Al2CuAgTe4 (I-4, tetragonal) | r2SCAN+rVV10 | total spin moment: 0.00 μB per formula unit
CoNi2Pt3Cu6 (C2/m) | PBEsol (remark: another spin order may be lower) | total spin moment: 2.35 μB per formula unit
V4MgO10 (Amm2, orthorhombic) | r2SCAN+U | total magnetic moment: 0.00 μB per formula unit
Sc2Zn4AgNaO8 (R-3m, rhombohedral) | r2SCAN | magnetic moment: 0.00 μB per formula unit
WBO3 (P6322, hexagonal) | r2SCAN+U | total magnetic moment: 0.00 μB per formula unit
Na2AuBO4 (P42/m) | r2SCAN | M_tot: 0.00 μB per formula unit
Cd3SbI3 (Cmc21, orthorhombic) | r2SCAN+rVV10 | net moment per formula unit: 0.00 μB
VOCl (C2/m, monoclinic) | rVV10 (remark: another spin order may be lower) | total spin moment per formula unit: 2.00 μB
Pd2Nd2Ca (R-3, rhombohedral) | r2SCAN (remark: 4f moments left out) | net magnetic moment: 0.00 μB/formula unit
Ge2ON2 (Pmma, orthorhombic) | r2SCAN | net magnetic moment: 0.00 μB/formula unit
Ni7PtCoPd3 (Pmm2, orthorhombic) | r2SCAN (remark: doubtful: the cell isn't fully relaxed; another spin order may be lower) | total magnetic moment: 9.07 μB/formula unit
CoGa3 (P42/mnm) | revTPSS | M_tot: 0.00 μB per formula unit
BaSn2O3 (R-3m) | r2SCAN | net moment: 0.00 μB/formula unit
RbSb4O6I (P6/mmm, hexagonal) | HSE06 | total magnetic moment: 0.00 μB/formula unit
HfGeF8 (P42/m, tetragonal) | r2SCAN+rVV10 | magnetic moment per formula unit: 0.00 μB
AlGa3O6 (Cm, monoclinic) | r2SCAN | net magnetic moment: 0.00 μB/formula unit